crystal, symmetry, theory, spectral extent of optical hyperbolicity [eV], average interband ε₂ between 800 and 2500 nm
Al2 Ba1 Mg5, "Immm, No. 71", r²SCAN, 0.00, 27
Pd1 Ta3 W2, "P4/mmm, No. 123", r²SCAN, 0.00, 42
La3Ni4In7, C2/m, r²SCAN, 0.00, 48
Ga5 In7, "Pmm2, No. 25", r²SCAN, 0.00, 65
Au3 Cu1 Zn4, "R-3m, No. 166", r²SCAN, 0.00, 16
Al3 Ti4, "P6/mmm, No. 191", r²SCAN, 0.00, 46
Ag5 Al6, "C2/m, No. 12", r²SCAN, 0.00, 76
Ni2PdZn3, P4/mmm, r²SCAN, 0.00, 22
Ga3 Sc4 Sn1, "Imm2, No. 44", r²SCAN, 0.00, 25
Ta8Au, I4/mmm, r²SCAN, 0.00, 55
Ir1 Nb2 V1, "Ama2, No. 40", r²SCAN, 0.00, 63
Ge2 Pt1 Rh1 Sr1, "P4/nmm, No. 129", r²SCAN, 0.00, 36
Y5SbS5, C2/m, r²SCAN+rVV10, 0.00, 4.7
Al2 Pt1 Y1, "Cmcm, No. 63", r²SCAN, 0.00, 21
C2 Nb4 S1 Sb1, "P-6m2, No. 187", r²SCAN, 0.00, 48
Hf3 In1 Pd4, "P4/mmm, No. 123", r²SCAN, 0.00, 32
Zr8Sn, I4/mmm, r²SCAN, 0.00, 59
Nb1 Ni2 Zn1, "P4/mmm, No. 123", r²SCAN, 0.00, 43
Al2 La1 Pt1 Zn1, "P4/nmm, No. 129", r²SCAN, 0.00, 38
Bi3 In3 La2, "Pmmm, No. 47", r²SCAN+rVV10, 0.00, 56
Pd2Te3, R-3c, r²SCAN+rVV10, 0.00, 41
Fe5 Ni1, "Cmmm, No. 65", r²SCAN, 0.00, 27
Au1 O6 Pt3, "Cmmm, No. 65", r²SCAN, 0.27, 3.1
Ba2Zn2I, R-3m, r²SCAN+rVV10, 0.00, 19
Nb1 Rh1 Ti2, "P4/mmm, No. 123", r²SCAN, 0.00, 54
Al3 Ni2 Tm1, "P6/mmm, No. 191", r²SCAN, 0.00, 40
Ga2 In1 Pt3, "P21/m, No. 11", r²SCAN, 0.00, 28
Hf3 Pd1 Rh2, "P4/mmm, No. 123", r²SCAN, 0.00, 30
Ga1 Pt1, "P63/mmc, No. 194", r²SCAN, 0.00, 7.8
Pt12 Si7 Y2, "P-3, No. 147", r²SCAN, 0.00, 43
SrMg3Pd, P21/m, r²SCAN, 0.00, 45
YScCu2Si2, P-3m1, r²SCAN, 0.00, 31